{"formula": "tetragonal AuCuCs2Cl2Br4", "sg": "I4/mmm", "case": "neutral missing Cs atom, calculated in a cell of 30 atoms", "xc": "DD-RSH-CAM", "theoretical gap between filled and empty levels [eV]": 0.000, "largest spin moment on one atom [μB]": 0.801}
{"formula": "Cu2CrSe4 (copper chromium selenide)", "case": "atomically thin sheet", "xc": "DFT-LDA", "theoretical gap between filled and empty levels [eV]": 0.092}
{"formula": "černýite (SnCdCu2S4)", "case": "Lu on the Cd site, 1/4 substitution", "xc": "hybrid DFT (HSE06)", "theoretical gap between filled and empty levels [eV]": 0.000}
{"formula": "chalcopyrite InAgSe2", "sg": "I-42d", "case": "Lu on the Ag site, 1/8 substitution", "xc": "DFT (PBEsol)", "theoretical gap between filled and empty levels [eV]": 0.000}
{"formula": "α-Zn2SiO4", "case": "Au on the Zn site (site 1 of 2), 1/12 substitution", "xc": "DD-RSH-CAM", "theoretical gap between filled and empty levels [eV]": 4.210, "net spin moment of the cell [μB]": 1, "largest spin moment on one atom [μB]": 0.512}
{"formula": "NaCl-type SnSe", "case": "P on the Se site, 1/16 substitution", "xc": "DFT (PBEsol)", "theoretical gap between filled and empty levels [eV]": 0.000}
{"formula": "rhombohedral Al4PAsSb2", "sg": "R3m", "case": "Ge on the Al site (next to 1 As and 3 P), 1/16 substitution", "xc": "r²SCAN+rVV10", "remark": "doubtful: the moment doesn't fit the electron count, so bands are partly filled on this k-mesh", "theoretical gap between filled and empty levels [eV]": 0.000}
{"formula": "monoclinic ordered Sn0.3Ge0.3Si0.4", "sg": "Cm", "case": "neutral missing Ge atom (next to 1 Ge and 3 Si), calculated in a cell of 30 atoms", "xc": "DFT-LDA", "theoretical gap between filled and empty levels [eV]": 0.000}
{"formula": "orthorhombic ZrPdSi (zirconium palladium silicide)", "sg": "Pnma", "case": "Bi on the Zr site, doped with 12.5% bismuth", "xc": "optPBE-vdW", "theoretical gap between filled and empty levels [eV]": 0.000}